Calculated properties

Crystal & Symmetry & Case & Method & Remark & Result \\
\hline
In₂Se₂S & I4₁md, no. 109 & F substitutional on Se, under the most favorable growth conditions for the defect & r²SCAN+rVV10 with HSE06 band edges & further charges may be stable & E_f(q = +1, EF = E_VBM) -0.23 eV; E_f(q = -1, EF = E_VBM) 2.59 eV \\
CdSnAsP & I2₁2₁2₁, no. 24 & interstitial H, under the most favorable growth conditions for the defect & r²SCAN+rVV10 with HSE06 band edges & - & E_f(q = +1, EF = E_VBM) 0.70 eV; E_f(q = 0, EF = E_VBM) 1.44 eV; E_f(q = -1, EF = E_VBM) 2.77 eV \\
CaTi2O4-type magnesium aluminum oxide & - & missing O atom, 8f position, fractional coordinates 0, 0.27, 0.61, synthesis conditions most favouring the defect & r²SCAN with HSE06 band edges & further charges may be stable & E_f(q = +2, EF = E_VBM) -5.78 eV; E_f(q = +1, EF = E_VBM) -2.23 eV; E_f(q = 0, EF = E_VBM) 1.83 eV \\
Pb2ZrTiO6 & P4mm & Ti vacancy, in the growth that favours it most & r²SCAN with HSE06 band edges & further charges may be stable & E_f(q = +4, EF = E_VBM) 3.09 eV; E_f(q = +3, EF = E_VBM) 3.65 eV; E_f(q = +2, EF = E_VBM) 4.20 eV; E_f(q = +1, EF = E_VBM) 4.64 eV; E_f(q = 0, EF = E_VBM) 5.19 eV; E_f(q = -1, EF = E_VBM) 6.05 eV \\
palmierite-type barium orthophosphate & - & Cl substitutional on O, Wyckoff position 6c at (0, 0, 0.33), growth conditions giving the defect its lowest formation energy & r²SCAN with HSE06 band edges & further charges may be stable & E_f(q = 0, EF = E_VBM) 3.65 eV; E_f(q = -1, EF = E_VBM) 8.21 eV \\
clinobarylite (BaBe₂Si₂O₇) & - & Al substitutional on Be, under the most favorable growth conditions for the defect & r²SCAN with HSE06 band edges & - & E_f(q = +1, EF = E_VBM) -3.90 eV; E_f(q = 0, EF = E_VBM) 2.81 eV; E_f(q = -1, EF = E_VBM) 8.66 eV; E_f(q = -2, EF = E_VBM) 16.36 eV; E_f(q = -3, EF = E_VBM) 23.54 eV \\
rhombohedral gallium trifluoride & - & Mg substitutional on Ga, under the most favorable growth conditions for the defect & r²SCAN with HSE06 band edges & further charges may be stable & E_f(q = +1, EF = E_VBM) 1.87 eV; E_f(q = -1, EF = E_VBM) 4.00 eV \\
scandium oxychloride & Pmmn, no. 59 & O antisite on the Cl site, under the most favorable growth conditions for the defect & r²SCAN+rVV10 with HSE06 band edges & - & E_f(q = +1, EF = E_VBM) 1.50 eV; E_f(q = 0, EF = E_VBM) 2.60 eV; E_f(q = -1, EF = E_VBM) 4.22 eV \\
orthorhombic magnesium silicon nitride & Pna2₁, no. 33 & Si antisite on the N site, 4a site at x = 0.11, y = 0.16, z = 0.42, growth conditions giving the lowest defect formation energy & r²SCAN with HSE06 band edges & further charges may be stable & E_f(q = +3, EF = E_VBM) 1.17 eV; E_f(q = +2, EF = E_VBM) 1.92 eV; E_f(q = +1, EF = E_VBM) 3.32 eV; E_f(q = 0, EF = E_VBM) 5.15 eV; E_f(q = -1, EF = E_VBM) 8.11 eV \\
orthorhombic germanium(IV) sulfide & Fdd2, no. 43 & F substitutional on S, 16b site (0.09, 0.27, 0.41), under growth conditions most favorable to the defect & r²SCAN+rVV10 with HSE06 band edges & - & E_f(q = +1, EF = E_VBM) -0.62 eV; E_f(q = 0, EF = E_VBM) 1.17 eV; E_f(q = -1, EF = E_VBM) 3.38 eV \\
α-strontium orthophosphate & R3̄m, no. 166 & Y substitutional on Sr, 3a site at x = 0, y = 0, z = 0, growth conditions giving the lowest defect formation energy & r²SCAN with HSE06 band edges & - & E_f(q = +1, EF = E_VBM) -3.41 eV; E_f(q = 0, EF = E_VBM) 3.06 eV; E_f(q = -1, EF = E_VBM) 8.86 eV; E_f(q = -2, EF = E_VBM) 15.63 eV; E_f(q = -3, EF = E_VBM) 21.96 eV \\
Rh2O3(II)-type aluminum oxide & - & Cl substitutional on O, position 8d, fractional coordinates 0.15, 0.39, 0.4, growth limit with the lowest E_form for this defect & r²SCAN with HSE06 band edges & further charges may be stable & E_f(q = +1, EF = E_VBM) -0.68 eV; E_f(q = -1, EF = E_VBM) 14.58 eV \\
Be₂Ge₂As₃P & C2, no. 5 & missing Ge atom, under the most favorable growth conditions for the defect & r²SCAN with HSE06 band edges & further charges may be stable & E_f(q = -4, EF = E_VBM) 7.81 eV \\
beta-La2WO6 & P212121 & F on O's site, site 4a at 0.03 0.94 0.07, in the growth that favours it most & r²SCAN with HSE06 band edges & further charges may be stable & E_f(q = +1, EF = E_VBM) -3.35 eV \\
ordered Hg₀.₂₅Cd₀.₇₅Te & I4̄2m, no. 121 & Hg antisite on the Cd site, 2b site (0, 0, 0.5), under growth conditions most favorable to the defect & r²SCAN+rVV10 with HSE06 band edges & - & E_f(q = +2, EF = E_VBM) 0.64 eV; E_f(q = +1, EF = E_VBM) 0.40 eV; E_f(q = 0, EF = E_VBM) 0.01 eV \\
BeGeP2 & I-42d & Co on Ge's site, in the growth that favours it most & r²SCAN with HSE06 band edges & - & E_f(q = +1, EF = E_VBM) 1.77 eV; E_f(q = 0, EF = E_VBM) 2.00 eV; E_f(q = -1, EF = E_VBM) 2.65 eV; E_f(q = -2, EF = E_VBM) 3.81 eV \\
chalcopyrite cadmium tin arsenide & I4̄2d, no. 122 & Al substitutional on Sn, under the most favorable growth conditions for the defect & r²SCAN+rVV10 with HSE06 band edges & - & E_f(q = +1, EF = E_VBM) 1.33 eV; E_f(q = 0, EF = E_VBM) 0.53 eV; E_f(q = -1, EF = E_VBM) 0.55 eV \\
Mg₂VN₃ & Cmc2₁, no. 36 & Mg antisite on the vanadium site, under the most favorable growth conditions for the defect & r²SCAN with HSE06 band edges & - & E_f(q = +3, EF = E_VBM) 2.07 eV; E_f(q = +2, EF = E_VBM) 2.36 eV; E_f(q = 0, EF = E_VBM) 4.71 eV; E_f(q = -1, EF = E_VBM) 6.20 eV; E_f(q = -2, EF = E_VBM) 7.60 eV \\
Sr6YRh(BO3)6 & R-3 & Li on Sr's site, in the growth that favours it most & r²SCAN with HSE06 band edges & further charges may be stable & E_f(q = 0, EF = E_VBM) 1.52 eV; E_f(q = -1, EF = E_VBM) 2.94 eV \\
Ca2MgAs2 & Cmc21 & Li on Ca's site, site 4a at 0 0.03 0, in the growth that favours it most & r²SCAN+rVV10 with HSE06 band edges & - & E_f(q = +1, EF = E_VBM) 2.48 eV; E_f(q = 0, EF = E_VBM) 1.68 eV; E_f(q = -1, EF = E_VBM) 1.72 eV \\
Y(CN₂)F & P2₁/m, no. 11 & N antisite on the F site, chemical potentials set by the host's decomposition products & r²SCAN with HSE06 band edges & - & E_f(q = +2, EF = E_VBM) 1.70 eV; E_f(q = +1, EF = E_VBM) 1.82 eV; E_f(q = 0, EF = E_VBM) 3.21 eV; E_f(q = -1, EF = E_VBM) 5.63 eV; E_f(q = -2, EF = E_VBM) 8.36 eV \\
ordered Cd₀.₅Zn₀.₅Te & I4̄2d, no. 122 & Zn antisite on the Cd site, under the most favorable growth conditions for the defect & r²SCAN+rVV10 with HSE06 band edges & - & E_f(q = 0, EF = E_VBM) 0.06 eV \\
ordered Cd₀.₈Zn₀.₂S & R3m, no. 160 & N substitutional on S, 3a site at x = 0, y = 0, z = 0.65, growth conditions giving the lowest defect formation energy & r²SCAN with HSE06 band edges & - & E_f(q = +3, EF = E_VBM) 3.28 eV; E_f(q = +2, EF = E_VBM) 2.94 eV; E_f(q = 0, EF = E_VBM) 3.29 eV; E_f(q = -1, EF = E_VBM) 4.02 eV \\
ordered In₀.₅Al₀.₅Sb & R3m, no. 160 & Sb antisite on the In site, under the most favorable growth conditions for the defect & r²SCAN+rVV10 with HSE06 band edges & - & E_f(q = +2, EF = E_VBM) 0.64 eV; E_f(q = +1, EF = E_VBM) 0.93 eV; E_f(q = 0, EF = E_VBM) 1.65 eV; E_f(q = -1, EF = E_VBM) 2.83 eV; E_f(q = -2, EF = E_VBM) 4.05 eV \\